Simulation summary

2H-barium nickelate
functional: DFT-PBEsol
cell volume V: 129.0 Å³
number of atoms in the cell: 10

antimony telluride (Sb₂Te₃) [I4₁md]
functional: DFT-r2SCAN
remark: doubtful: it relaxed to a cell whose proportions differ from the given one's by over 8%
cell volume V (Z = 4): 821.2 Å³

HgInAu₄Ag₂Mg₄ [P2/m]
functional: PET-MAD-S 1.6 (machine-learned potential)
cell volume V: 220.6 Å³
number of atoms in the cell: 12

NbSe₂ICl [P-1]
functional: r2SCAN+rVV10
cell volume V: 267.6 Å³
number of atoms in the cell: 10

MoIn₂O₆ [P4₂/mnm]
functional: CHGNet 0.3.0 (machine-learned potential)
cell volume V: 230.9 Å³
number of formula units Z: 2

MoNbHf₄C₆ [C2/m]
functional: HISS
cell volume V (Z = 2): 280.0 Å³

Sn₂Ge₃Se₃Te₂ [R3m]
functional: PET-OMAD-S (machine-learned potential)
cell volume V (hexagonal axes): 760.9 Å³
number of formula units Z: 3

K₂Ba₂SbBi [P4mm]
functional: CAM-B3LYP
cell volume V (6 atoms): 309.3 Å³
volume per atom: 51.54 Å³